Computed values

perovskite TbVO3 (space group Pnma, #62) / a test of r2SCAN's magnetic order (no splitting calculated) (remark: not an altermagnet, but too close in energy to one to be ranked) / mean altermagnetic splitting in HSE06 0.000 eV